compound  symmetry  case  functional  remark  result
lanthanum palladium oxide La2Pd2O5  P42/m  O_i  r2SCAN with HSE06 band edges  further charges may be stable  FWHM at 300 K of the luminescence from hole capture by a centre of charge -1 0.46 eV
Li8Ta2O9  P-1  Mg on Li's site, site 2i at 0.29 0.63 0.05  r2SCAN with HSE06 band edges  further charges may be stable  FWHM at 300 K of the luminescence from hole capture by a centre of charge 0 0.72 eV
Sr3ZnPtO6  R-3c  Li on Zn's site  r2SCAN with HSE06 band edges  further charges may be stable  FWHM at 300 K of the luminescence from electron capture by a centre of charge 0 0.54 eV
strontium zinc palladium oxide Sr3ZnPdO6  R-3c  Vac_Sr  r2SCAN with HSE06 band edges  -  FWHM at 300 K of the luminescence from electron capture by a centre of charge -1 0.52 eV
HfSrSi3O9  P-6c2  Al_Si  r2SCAN with HSE06 band edges  further charges may be stable  FWHM at 300 K of the luminescence from electron capture by a centre of charge 0 0.80 eV
potassium scandium fluoride KSc2F7  Cmmm  Mg_Sc  r2SCAN with HSE06 band edges  further charges may be stable  FWHM at 300 K of the luminescence from electron capture by a centre of charge 0 1.04 eV
Ca2Al2O5  Fmmm  O vacancy, site 8f at 0.25 0.25 0.25  r2SCAN with HSE06 band edges  further charges may be stable  FWHM at 300 K of the luminescence from hole capture by a centre of charge +1 0.78 eV
strontium bismuth scandium oxide Sr2BiScO6  P21/c  Eu_Sr  r2SCAN with HSE06 band edges  -  FWHM at 300 K of the luminescence from hole capture by a centre of charge 0 0.45 eV